Simulation summary

## monoclinic WBe2ZnN4 in Pc
r²SCAN results
unit cell volume: 158.2 Å³
number of atoms in the cell: 16
volume per atom: 9.890 Å³

## tetragonal Cu2BaO2 in I41/amd
r²SCAN results
unit cell volume: 329.4 Å³
number of formula units Z: 4
volume per atom: 16.47 Å³

## diamond (carbon)
PET-OMat-S (machine-learned potential) results
unit cell volume (8 atoms): 45.64 Å³

## trigonal Hf2CN4 in P-3m1
vdW-DF-cx results
unit cell volume (7 atoms): 85.60 Å³

## tetragonal SnZnS2 in P4mm
rev-vdW-DF2 results
unit cell volume (Z = 4): 367.9 Å³

## CaLu2ZrCu4 in R-3m
GGA-PBE results
unit cell volume (hexagonal axes): 472.0 Å³
number of formula units Z: 3

## orthorhombic ZrHf3S8 in Pmm2
SevenNet-l3i5 (machine-learned potential) results
unit cell volume: 249.7 Å³
number of atoms in the cell: 12

## tetragonal PbSiGe2 in P-4m2
GGA-PBEsol results
unit cell volume (4 atoms): 103.3 Å³